Q: What does HSE06 hybrid DFT give for PdCrSe4 in No. 10 (remark: another spin order may be lower)?
A: The magnetic moment is 2.68 μB per formula unit.

Task: estimate the r2SCAN meta-GGA result for Ir3PtSn4 in No. 194.
Answer: magnetic moment 0.00 μB per formula unit

Q: What does r²SCAN+rVV10 give for K4La3PuS8 in No. 166?
A: The magnetic moment is 5.00 μB per formula unit.

Q: What does r2SCAN meta-GGA give for Y3MnAu5 in No. 148 (remark: the magnetic order is undecided)?
A: The magnetic moment is 0.00 μB per formula unit.

Q: What does DFT (PBE) give for SrCaRu2O6 in I-42m (remark: another spin order may be lower)?
A: The magnetic moment is 3.37 μB per formula unit.

Q: What does r2SCAN meta-GGA give for Cr2Ir3Rh9Pd2 in No. 42 (remark: doubtful)?
A: The magnetic moment is 0.38 μB per formula unit.

Task: estimate the r²SCAN+rVV10 result for CoMnSe3 in Pmn21 (remark: the magnetic order is undecided).
Answer: magnetic moment 1.0 μB per formula unit

Task: estimate the r2SCAN meta-GGA result for MnCo in No. 51 (remark: another spin order may be lower).
Answer: magnetic moment 1.32 μB per formula unit